Calculated properties

Tm(SeO3)F [#14] | r2SCAN meta-GGA | vibrational entropy (50 K) 10.8 J/(mol K) | vibrational entropy (100 K) 37.2 J/(mol K) | vibrational entropy (200 K) 90.6 J/(mol K) | vibrational entropy (298 K) 133.2 J/(mol K) | vibrational entropy (600 K) 223.8 J/(mol K) | vibrational entropy (1000 K) 297.0 J/(mol K)
Zr3NiPt2Zn3 [#189] | r2SCAN meta-GGA | energy above hull 9 meV/atom | cohesive energy 4.92 eV/atom | states at Fermi level 0.60 per eV per atom | unenhanced Sommerfeld coefficient 12.78 mJ/(mol K²) | density 10.1 g/cm³ | formation energy with spin-orbit coupling -0.752 eV/atom
Nb3GaC [Cmcm] | r2SCAN meta-GGA | energy above hull 0.0 meV/atom | cohesive energy 6.53 eV/atom | states at Fermi level 0.46 per eV per atom | unenhanced Sommerfeld coefficient 5.35 mJ/(mol K²) | density 8.05 g/cm³
La4BiTeS2 [#74] | r2SCAN+rVV10 | energy above hull 45 meV/atom | cohesive energy 5.50 eV/atom | states at Fermi level 0.50 per eV per atom | unenhanced Sommerfeld coefficient 9.52 mJ/(mol K²) | density 6.64 g/cm³ | formation energy with spin-orbit coupling -1.983 eV/atom